F6 Hf1 Pd1 (space group P-31c) | r²SCAN | bulk over shear modulus: 1.54 | longitudinal sound speed: 3.28 km/s | transverse sound speed: 1.94 km/s | mean sound speed: 2.15 km/s | Debye temperature: 262 K | minimum lattice thermal conductivity: 0.67 W/(m K)
Gd3NSe3 (space group Pnma) | r²SCAN | bulk over shear modulus: 1.95 | longitudinal sound speed: 3.80 km/s | transverse sound speed: 2.10 km/s | mean sound speed: 2.34 km/s | Debye temperature: 241 K | minimum lattice thermal conductivity: 0.54 W/(m K)
double perovskite Ba2LuNbO6 | r²SCAN | bulk over shear modulus: 1.64 | longitudinal sound speed: 6.23 km/s | transverse sound speed: 3.61 km/s | mean sound speed: 4.01 km/s | Debye temperature: 487 K | minimum lattice thermal conductivity: 1.2 W/(m K)
Pt3In4 (space group R-3m) | r²SCAN (remark: metallic, and in good metals electrons carry most of the heat) | bulk over shear modulus: 5.41 | longitudinal sound speed: 3.46 km/s | transverse sound speed: 1.33 km/s | mean sound speed: 1.51 km/s | Debye temperature: 163 K | minimum lattice thermal conductivity: 0.45 W/(m K)
In5 Ru6 Ta1 (space group Cmmm) | r²SCAN (remark: metallic, and in good metals electrons carry most of the heat) | bulk over shear modulus: 2.07 | longitudinal sound speed: 5.26 km/s | transverse sound speed: 2.85 km/s | mean sound speed: 3.18 km/s | Debye temperature: 374 K | minimum lattice thermal conductivity: 0.95 W/(m K)
Mn2 Ni9 Sb1 (space group P4/mmm) | r²SCAN (remark: metallic, and in good metals electrons carry most of the heat) | bulk over shear modulus: 2.02 | longitudinal sound speed: 5.82 km/s | transverse sound speed: 3.18 km/s | mean sound speed: 3.54 km/s | Debye temperature: 465 K | minimum lattice thermal conductivity: 1.3 W/(m K)
Nb1 O4 Tl1 (space group P2/c) | r²SCAN | bulk over shear modulus: 3.08 | longitudinal sound speed: 5.25 km/s | transverse sound speed: 2.50 km/s | mean sound speed: 2.81 km/s | Debye temperature: 357 K | minimum lattice thermal conductivity: 1.0 W/(m K)
Fe1 La2 Mn3 Si4 (space group P-4m2) | r²SCAN (remark: metallic, and in good metals electrons carry most of the heat) | bulk over shear modulus: 1.25 | longitudinal sound speed: 5.79 km/s | transverse sound speed: 3.61 km/s | mean sound speed: 3.97 km/s | Debye temperature: 452 K | minimum lattice thermal conductivity: 1.1 W/(m K)
Ba1 O4 Se1 (space group I41/a) | r²SCAN | bulk over shear modulus: 2.78 | longitudinal sound speed: 4.48 km/s | transverse sound speed: 2.21 km/s | mean sound speed: 2.48 km/s | Debye temperature: 294 K | minimum lattice thermal conductivity: 0.78 W/(m K)
Au1 Mg2 N1 (space group R-3m) | r²SCAN (remark: metallic, and in good metals electrons carry most of the heat) | bulk over shear modulus: 2.39 | longitudinal sound speed: 4.43 km/s | transverse sound speed: 2.30 km/s | mean sound speed: 2.57 km/s | Debye temperature: 315 K | minimum lattice thermal conductivity: 0.85 W/(m K)
Zr2NiN (space group Cmcm) | r²SCAN (remark: metallic, and in good metals electrons carry most of the heat) | bulk over shear modulus: 2.69 | longitudinal sound speed: 6.12 km/s | transverse sound speed: 3.05 km/s | mean sound speed: 3.42 km/s | Debye temperature: 418 K | minimum lattice thermal conductivity: 1.1 W/(m K)
In14 K3 Mg20 (space group Pm-3m) | r²SCAN (remark: metallic, and in good metals electrons carry most of the heat) | bulk over shear modulus: 1.53 | longitudinal sound speed: 4.39 km/s | transverse sound speed: 2.59 km/s | mean sound speed: 2.87 km/s | Debye temperature: 292 K | minimum lattice thermal conductivity: 0.62 W/(m K)